When Cu2Sr4O7 (P2_1/c) is calculated with r2SCAN+U, the r2SCAN+U BTE 4ph share of heat-carrying phonon scattering at T = 300 K is 7.1 %.
We ran r2SCAN+U on AlMoO3 (R3c) (temperature: 300) and found that its r2SCAN+U BTE 4ph share of heat-carrying phonon scattering at T = 300 K is 4.6 % and its Λ50 (r2SCAN+U phonon BTE, 300 K) is 62.8 nm.